Task: estimate the r²SCAN+D3(BJ) result for Cd3InAlS6 (R3m).
Answer: unit cell volume (hexagonal axes, Z = 3) 761.0 Å³

Q: What does r²SCAN+U give for heterosite FePO4?
A: The unit cell volume (Z = 4) is 275.5 Å³.